Computed values

| compound | space group | method | result |
|---|---|---|---|
| Hf2LuNbO8 | #35 | MACE-MPA-0 (machine-learned potential) | volume of the conventional unit cell 309.5 Å³; number of formula units Z 2 |
| δ-TiCu | P4/mmm | MACE-MPA-0 (machine-learned potential) | unit-cell volume 28.86 Å³; number of atoms in the cell 2; volume per atom 14.43 Å³ |
| Cl2La2SSe | #31 | PBEsol | conventional cell volume (Z = 2) 282.9 Å³; volume per atom 23.58 Å³ |
| BBiSc3 | #221 | LDA | unit-cell volume (5 atoms) 95.66 Å³ |